formula & space group & method & remark & result \\
\hline
P2TeO6F2 & P-3 & r2SCAN+rVV10 & - & average electron effective mass 2.50 mₑ \\
LaGaOS2 & Pca21 & r²SCAN & without LO-TO splitting & highest phonon wavenumber at q = 0 (without LO–TO splitting) 513 cm⁻¹ \\